Simulation summary

Crystal, Space group, Functional, Result
α-ThSi2-type LaSi2, I41/amd, r2SCAN+rVV10, volume of the unit cell (12 atoms) 260.0 Å³
full-Heusler MnCo₂Al, -, DFT (PBEsol), unit cell volume (Z = 4) 177.9 Å³; volume per atom 11.12 Å³